DFT results

When Cu2MgHfO4 (P2/m) is calculated with r²SCAN, at 300 K with vibrations, the r2SCAN volume at 300 K including vibrational effects is 12.57 Å³ per atom. We ran r²SCAN, at 300 K with vibrations on orthorhombic magnesium zinc oxide (MgZnO$_2$) (No. 26) and found that its r2SCAN volume at 300 K including vibrational effects is 11.92 Å³ per atom.